Computed values

melt-quenched amorphous As10Ge8Se82; r2SCAN+rVV10 (remark: a learned potential made the glass); density (d) 4.229 g cm⁻³; Young's modulus 12.230 GPa; average number of nearest neighbors per atom 2.260; average bond length 2.384 angstrom; formation energy relative to the pure elements -0.012 eV per atom